1. Ba3Ta2S7 in Cmmm: r2SCAN+rVV10 bandwidth of hyperbolic dispersion 0.33 eV, interband ε2 averaged over 800–2500 nm 5.7
2. tetragonal ScSbSe in I4/mmm, no. 139: PBEsol wavenumber of the lowest-lying optical phonon at the Brillouin zone centre (negative if imaginary) 33.35 cm-1
3. rhombohedral HfSeH2 in R3m, no. 160: HSE06 length of lattice vector a 3.473 angstrom, c lattice constant 13.69 angstrom, mass per unit volume 9.038 g/cm3, mean NN distance 2.166 angstrom, shortest Se–neighbor distance in the first coordination shell 2.552 angstrom, longest center-to-vertex distance in the Se coordination polyhedron 3.194 angstrom
4. orthorhombic Mg3Fe3SnGe2 in Pmmn, no. 59: r2SCAN (remark: the magnetic order is undecided) maximum local magnetic moment 2.76 μ_B, magnetisation μ0M 0.58 T, modulus of the electron spin polarization P(EF) 18 %, FM stabilisation energy against the most favourable competing order 3 meV per magnetic atom
5. tetragonal Mn2Fe in I4/mmm, no. 139: r2SCAN DOS at the Fermi level 0.93 per eV per atom
6. Hg2GeSe4 (001) deposited on Ba3As2O8 (01-15): r2SCAN+rVV10 interfacial work of separation 0.44 J/m^2, minimum interfacial distance 2.38 angstrom, interfacial dipole shift 0.26 eV
7. triclinic C18H18Cl2O in P-1, no. 2: r2SCAN+rVV10 convex hull distance ΔE_hull 189 meV/atom, cohesive energy (E_coh) 4.86 eV per atom, mass per unit volume 1.44 g/cm3
8. tetragonal Co2CuSi2 in P4/mbm, no. 127: r2SCAN DOS at the Fermi level 0.24 per eV per atom